First-principles data

We ran r2SCAN on Pt12ZnSn3 (space group P4/mmm) and found that its nearest neighbours (Pt–Pt) is 2.75 Å, its nearest neighbours (Pt–Zn) is 2.75 Å and its nearest neighbours (Pt–Sn) is 2.81 Å.
We ran r²SCAN+rVV10 on SrRhSb2 (space group Cmcm) and found that its nearest neighbours (Rh–Sb) is 2.57 Å and its nearest neighbours (Sr–Sb) is 3.45 Å.